Simulation summary

Within r2SCAN meta-GGA, HfCd (P4/nmm) is found to have a volumetric mass density of 11.34 g/cm3, an energy relative to competing phases of -13 meV/atom, an energy of cohesion of 3.81 eV/atom and a D(EF) of 0.50 per eV per atom.
Cd2B2O5 (No. 5) was studied in r2SCAN meta-GGA, where its volumetric mass density equals 5.17 g/cm3, its energy relative to competing phases equals 21 meV/atom and its energy of cohesion equals 5.23 eV/atom.
Within r2SCAN meta-GGA, PtIn10 (No. 123) is found to have a volumetric mass density of 8.03 g/cm3, an energy of cohesion of 2.82 eV/atom and a D(EF) of 0.463 per eV per atom.
Within r2SCAN meta-GGA, MgGe(BO3)2 (No. 149) is found to have a volumetric mass density of 4.04 g/cm3 and an energy of cohesion of 5.88 eV/atom.
NaReO(PO4) (No. 15) was studied in r2SCAN meta-GGA, where its volumetric mass density equals 5.68 g/cm3, its energy relative to competing phases equals 60 meV/atom and its energy of cohesion equals 5.34 eV/atom.
TaMnB2 (No. 26) was studied in r2SCAN meta-GGA, where its volumetric mass density equals 10.64 g/cm3, its energy relative to competing phases equals 82 meV/atom, its energy of cohesion equals 6.49 eV/atom and its D(EF) equals 0.29 per eV per atom.
SrCuP (P63/mmc) was studied in r2SCAN meta-GGA, where its volumetric mass density equals 4.87 g/cm3, its energy relative to competing phases equals -124 meV/atom, its energy of cohesion equals 3.98 eV/atom and its D(EF) equals 0.05 per eV per atom.
NiAs-type CrSb was studied in r2SCAN meta-GGA, where its volumetric mass density equals 6.91 g/cm3, its energy relative to competing phases equals -86 meV/atom, its energy of cohesion equals 3.16 eV/atom and its D(EF) equals 0.41 per eV per atom. In experiments on it, the density is 7.11 g/cm³ (hexagonal, 298 K).
NaTaN2 (No. 166) was studied in r2SCAN meta-GGA, where its volumetric mass density equals 8.10 g/cm3 and its energy of cohesion equals 5.77 eV/atom.
Within r2SCAN meta-GGA, Mn2SeS (No. 194) is found to have a volumetric mass density of 4.97 g/cm3, an energy relative to competing phases of 49 meV/atom and an energy of cohesion of 3.97 eV/atom.
Fr3Mn2F9 (No. 5) was studied in r2SCAN+U+rVV10, where its volumetric mass density equals 6.12 g/cm3 and its energy relative to competing phases equals 39 meV/atom.
ZrTeI (No. 216) was studied in r2SCAN+rVV10, where its volumetric mass density equals 5.90 g/cm3, its energy relative to competing phases equals 23 meV/atom and its energy of cohesion equals 4.38 eV/atom.